First-principles data

Zn2(SO3)(SO4) (P-1, triclinic) by r²SCAN → mean Zn on-site force constant 146 N/m, mean S on-site force constant 934 N/m, mean O on-site force constant 327 N/m
defect chalcopyrite HgAl2S4 by r²SCAN → mean Hg on-site force constant 72 N/m, mean Al on-site force constant 206 N/m, mean S on-site force constant 151 N/m
Ta2O5 (Pmmn, orthorhombic) by r²SCAN → mean Ta on-site force constant 526 N/m, mean O on-site force constant 242 N/m
Ga2AlN3 (Imm2) by r²SCAN → mean Ga on-site force constant 305 N/m, mean Al on-site force constant 349 N/m, mean N on-site force constant 322 N/m
BiScO3 (R-3, rhombohedral) by r²SCAN → mean Bi on-site force constant 183 N/m, mean Sc on-site force constant 225 N/m, mean O on-site force constant 138 N/m
double perovskite Ca2CoTeO6 by r²SCAN+U → mean Ca on-site force constant 129 N/m, mean Co on-site force constant 157 N/m, mean Te on-site force constant 752 N/m, mean O on-site force constant 203 N/m
BiInS (C2/m, monoclinic) by r²SCAN+rVV10 → mean Bi on-site force constant 103 N/m, mean In on-site force constant 120 N/m, mean S on-site force constant 97 N/m
MnH2P2O7 (C2/c, monoclinic) by r²SCAN+U → mean Mn on-site force constant 140 N/m, mean H on-site force constant 197 N/m, mean P on-site force constant 1050 N/m, mean O on-site force constant 405 N/m
Sn2GeF6 (P-1, triclinic) by r²SCAN → mean Sn on-site force constant 159 N/m, mean Ge on-site force constant 223 N/m, mean F on-site force constant 83 N/m
BaCl2·2H2O (P21/c, monoclinic) by r²SCAN → mean Ba on-site force constant 80 N/m, mean O on-site force constant 546 N/m, mean H on-site force constant 265 N/m, mean Cl on-site force constant 42 N/m
γ-TiCu (P4/nmm, tetragonal) by r²SCAN → mean Ti on-site force constant 162 N/m, mean Cu on-site force constant 99 N/m
BaMn(PO4)2 (C2/m, monoclinic) by r²SCAN+U → mean Ba on-site force constant 83 N/m, mean Mn on-site force constant 497 N/m, mean P on-site force constant 959 N/m, mean O on-site force constant 344 N/m